{"formula": "K₂Y₂NpO₆", "sg": "C2/m", "xc": "r2SCAN", "electron effective mass [electron masses]": 10.00}
{"formula": "NiFeO₃", "sg": "R3", "xc": "r2SCAN+U", "electron effective mass [electron masses]": 3.50}
{"formula": "coesite (SiO2)", "sg": "C2/c", "measured": "SiO2 (amorphous): electron mass 0.5 m_e (film, tunnelling effective mass, thermally grown thin oxide, Fowler-Nordheim tunnelling)", "xc": "r2SCAN", "electron effective mass [electron masses]": 0.48}
{"formula": "Ca₂La₄Ti₅O₁₈", "sg": "R3̄m", "xc": "r2SCAN", "electron effective mass [electron masses]": 1.70}